Computed values

crystal, space group, lab value, method, remark, ΔE_f [eV per atom]
TiS, Pnma, "TiS (P63/mmc): formation enthalpy = -63.4 kcal/mol, or -1.37 eV/atom (298 K)", r2SCAN, -, -1.59
monoclinic Nd₅Al₃Ti₃O₁₈, "C2/m, monoclinic", -, HSE06, -, -3.38
triclinic Te₅Se, "P1, triclinic", -, PBEsol, -, 0.00
tetragonal ThHfO₄, "I4₁/a, tetragonal", -, r2SCAN, -, -3.94
monoclinic HfZrSe₂Te₂, "P2/m, monoclinic", -, rVV10, -, -1.04
orthorhombic TiIrSi, "Pnma, orthorhombic", -, r2SCAN, -, -1.07
rhombohedral Na₂ZnSnCl₆, "R3, rhombohedral", -, HSE06, -, -1.43
orthorhombic MgPb₂Hg₂Te₅, "Imm2, orthorhombic", -, r2SCAN, -, -0.36
Sr3MnO4, Pmn21, -, r2SCAN, -, -2.69
tetragonal EuSnSeTe, "I4̄m2, tetragonal", -, PBEsol, -, -1.09
CuRh2Pt, I4/mmm, -, OFR2, doubtful: it includes the strain energy of another functional's geometry, -0.01
ScTa6Sn6, P6/mmm, -, r2SCAN, -, -0.18